First-principles data

Task: estimate the r²SCAN+D3(BJ) result for monoclinic C6H6S6 (No. 14) (+0.8% strain applied along the [010] axis).
Answer: m_e* 1.53 m_e

Task: estimate the r2SCAN result for cubic ordered Cu4Te0.5S2.5 (No. 216).
Answer: elastic tensor component C11 142 GPa, elastic tensor component C12 62.3 GPa and elastic tensor component C44 21.2 GPa

Task: estimate the r²SCAN+U result for trigonal ZnMoF6 (No. 163).
Answer: Mo–F nearest-neighbor distance 1.97 Å and Zn–F nearest-neighbor distance 2.02 Å

Q: What does r²SCAN+rVV10 give for RbK5Te3 (C2/c)?
A: The E_form is -1.20 eV atom⁻¹.